First-principles data

With r²SCAN-L, we obtain for NaF₂ (C2/m, no. 12) a cell volume (12 atoms) of 147.6 Å³.